inverse perovskite InLu$_3$N / r2SCAN / magnetization M 0.00 μ_B/atom
RuBa$_2$P (space group P4/nmm, No. 129) / r2SCAN / density 4.71 g/cm^3 / signed distance to the hull of all other phases (positive above) 57 meV atom⁻¹ / cohesive energy 4.16 eV per atom / total DOS at the Fermi energy 0.41 per eV per atom
Be$_2$SrN$_2$ (space group I4/mcm, No. 140) / PBEsol / m$_e$* 0.40 m₀
CN$_2$S$_2$Cl (space group P2$_1$/c, No. 14) / r2SCAN+D4 / density 2.09 g/cm^3 / signed distance to the hull of all other phases (positive above) 267 meV atom⁻¹
InS (space group P6$_3$/mmc, No. 194), free-standing 2D crystal, 1 layer thick / PBE+D3(BJ) / cleaving energy 0.29 J m⁻²
Zr$_2$MgCaN$_4$ (space group R$\bar{3}$m, No. 166) / r2SCAN, of the electrons alone, at long wavelengths / n 2.848 / linear birefringence 0.357
Cr$_2$O$_3$F (space group P2$_1$, No. 4) / r2SCAN+U / volume 9.9 Å³/atom
L12 ScGa3 (space group Pm-3m) / r2SCAN / electronic density of states near the Fermi level (within about 0.2 eV) 0.413 states/eV per atom / direction-averaged Drude plasma frequency 7.142 eV / ⟨ρλ⟩ (orientational average) 8.953 10⁻¹⁶ Ω m²
B3 BeTe, at 2 GPa / PET-OMAD-S (machine-learned potential) / longitudinal sound velocity v$_l$ (polycrystalline) 4.751 km s⁻¹ / polycrystalline shear wave velocity 2.741 km s⁻¹ / elastic Debye temperature θ$_D$ 326.1 K
Si$_4$BC$_4$S (space group P3m1, No. 156), start: r²SCAN / G₀W₀@r2SCAN / minimum direct band gap E$_g$ (G0W0 on r2SCAN) 4.74 eV / ΔE$_g$ (direct minus fundamental, G0W0 from r²SCAN) 1.58 eV
BiPd$_2$Sb (space group P$\bar{6}$m2, No. 187) / r2SCAN / fraction of incident solar radiation absorbed by a flat surface 27 % / plasmonic figure of merit −ε′/ε″ at 633 nm 1.05 / optical reflectance for 633 nm light 73 % / daylight transmittance at a film thickness of 10 nm 29 %
Ra2Ca2Bi2O (space group I4/mmm) / r2SCAN+rVV10 / volume 32.6 Å³/atom
CrLa$_2$O$_2$I$_4$ (space group C2/m, No. 12) / r2SCAN+U / volume 29.9 Å³/atom
Cu$_3$NaTe$_2$ (space group R$\bar{3}$m, No. 166) / r2SCAN / density 6.29 g/cm^3 / signed distance to the hull of all other phases (positive above) 59 meV atom⁻¹ / cohesive energy 3.17 eV per atom
LuPb$_2$TlS$_4$ (space group Cmmm, No. 65) / r2SCAN+rVV10 / density 7.52 g/cm^3 / signed distance to the hull of all other phases (positive above) 14 meV atom⁻¹ / cohesive energy 4.35 eV per atom
NiLi$_2$Si$_2$ (space group I4$_1$/amd, No. 141) / r2SCAN / highest Γ-point phonon frequency without LO–TO splitting 526 cm^-1 / wavenumber of the softest optical phonon 147 cm^-1 / root-mean-square vibrational frequency 325 cm^-1